First-principles data

When a sheet of Sb2SeTe2 (two layers, parallel, Se over Sb) is calculated with PET-OMat-S+D3(BJ) (machine-learned potential), the bilayer binding energy is 0.359 J/m2.

When an ultrathin sheet of Cr2S2Se (two layers, parallel, S over a deeper S) is calculated with PBE+D3(BJ) (remark: doubtful: the reference from which the result counts may be unsound), the bilayer binding energy is 0.678 J/m2.

When an ultrathin sheet of GeSb2Se4 (two layers, parallel, Se over Se) is calculated with rev-vdW-DF2, the bilayer binding energy is 0.207 J/m2.

When an ultrathin sheet of BiSbSe2Te (two layers, parallel, Se over Te) is calculated with PET-OMat-S+D3(BJ) (machine-learned potential), the bilayer binding energy is 0.358 J/m2.

We ran PBE+D3(BJ) on a sheet of InS (two layers, turned 180°, S over In) and found that its bilayer binding energy is 0.285 J/m2.

When a sheet of Bi2SSe2 (two layers, turned 180°, Se over Bi) is calculated with PBE+D4, the bilayer binding energy is 0.355 J/m2.

We ran PBE+D3(BJ) on an ultrathin sheet of AsBrZr (two layers, turned 180°, As over As) and found that its bilayer binding energy is 0.312 J/m2.

When an ultrathin sheet of Bi2Se3 (two layers, parallel, Se over a deeper Se) is calculated with PBE+D3(BJ), the bilayer binding energy is 0.395 J/m2.